{"formula": "Li2SrCeF8", "sg": "I-4", "xc": "HSE06", "computed lowest direct bandgap [eV]": 4.80, "computed band gap including spin-orbit coupling [eV]": 4.64, "computed lowest direct bandgap including spin-orbit interaction [eV]": 4.64}
{"formula": "Rb2NaNp3S8", "sg": "Pc", "xc": "HSE06", "computed lowest direct bandgap [eV]": 1.60}